Calculated properties

r2SCAN+rVV10 gives PbCuAsO₄ (space group P1̄) a mass density of 6.61 g cm⁻³, a formation energy ΔE_cp relative to the most competing phases of 16 meV per atom and a cohesive energy of 4.36 eV/atom. r2SCAN+rVV10 gives S₅₈Ge₂₂In₁₄Se₆ glass (remark: a learned potential made the glass) a ρ of 3.519 g cm⁻³, a Young's modulus E of 26.994 GPa, an average number of nearest neighbors per atom of 2.937, a mean nearest-neighbour bond distance of 2.376 angstrom and an energy of formation ΔE_f of -0.384 eV/atom. DFT (r2SCAN) predicts that ScAlSi2O7 (space group C2) has a mass density of 3.475 g cm⁻³, an avg. NN distance r_NN of 1.688 angstrom, a lattice parameter a of 6.307 angstrom, a unit-cell parameter b of 8.121 angstrom, a length of lattice vector c of 4.583 angstrom and an angle β between the conventional lattice vectors a and c of 102.2 °. DFT (r2SCAN) predicts that NaLa₁₂Sn₂VO₂₄ (space group R3) has a mass density of 5.86 g cm⁻³, a formation energy ΔE_cp relative to the most competing phases of 70 meV per atom and a cohesive energy of 6.46 eV/atom. DFT (r2SCAN) gives non-crystalline Fe₆₈B₁₆Ni₁₂Mo₂Si₂ (remark: a learned potential made the glass) a ρ of 7.54 g cm⁻³. r2SCAN+rVV10 predicts that Te₃₅Si₃₃Ge₃₂ glass (remark: a learned potential made the glass) has a ρ of 4.62 g cm⁻³. r2SCAN+rVV10 gives Sc2S3 (space group R-3m) (remark: elastically unstable) a mass density of 2.75 g cm⁻³. When Sc2S3 (orthorhombic, Fddd) is measured, the density is 2.91 g/cm³ (298 K). DFT (r2SCAN) predicts that the copper indium molybdenum oxide CuInMo₃O₈ (space group P6₃mc) has a mass density of 6.61 g cm⁻³, a formation energy ΔE_cp relative to the most competing phases of 56 meV per atom and a cohesive energy of 5.36 eV/atom.